Q: What does HSE06 give for the hydrogen–gallium complex (Hᵢ–Ga_Sb) in zinc-blende gallium antimonide (F-43m, #216) (remark: shallow levels aren't counted)?
A: The only stable charge is -1 e.